DFT results

formula, space group, functional, result
CoFeIr, "I4mm, no. 107", r²SCAN, states at the Fermi level per eV per atom of its element (Fe 3d) 0.26; states at the Fermi level per eV per atom of its element (Co 3d) 0.55; states at the Fermi level per eV per atom of its element (Ir 5d) 0.56
Mg2PdCu, P4/mmm, r²SCAN, states at the Fermi level per eV per atom of its element (Pd 4d) 0.18; states at the Fermi level per eV per atom of its element (Cu 3d) 0.063
BPt8Y2, "Amm2, no. 38", r²SCAN, states at the Fermi level per eV per atom of its element (Y 4d) 0.24; states at the Fermi level per eV per atom of its element (Pt 5d) 0.35; states at the Fermi level per eV per atom of its element (B 2p) 0.23
IrMgNiZn, "F-43m, no. 216", r²SCAN, states at the Fermi level per eV per atom of its element (Ni 3d) 0.59; states at the Fermi level per eV per atom of its element (Ir 5d) 0.53; states at the Fermi level per eV per atom of its element (Zn 3d) 0.014
Cr4Ir3Rh, "Pmma, no. 51", r²SCAN, states at the Fermi level per eV per atom of its element (Cr 3d) 0.75; states at the Fermi level per eV per atom of its element (Rh 4d) 0.49; states at the Fermi level per eV per atom of its element (Ir 5d) 0.48
CoZr3, "Cmcm, no. 63", r²SCAN, states at the Fermi level per eV per atom of its element (Zr 4d) 0.93; states at the Fermi level per eV per atom of its element (Co 3d) 0.53
ordered CaIn0.25Ga0.75, "Pmm2, no. 25", r²SCAN, states at the Fermi level per eV per atom of its element (Ca 3d) 0.30; states at the Fermi level per eV per atom of its element (In 5s) 0.020; states at the Fermi level per eV per atom of its element (In 5p) 0.41; states at the Fermi level per eV per atom of its element (Ga 4s) 0.021; states at the Fermi level per eV per atom of its element (Ga 4p) 0.49
AuNi, "P4/nmm, no. 129", r²SCAN, states at the Fermi level per eV per atom of its element (Ni 3d) 0.98; states at the Fermi level per eV per atom of its element (Au 5d) 0.11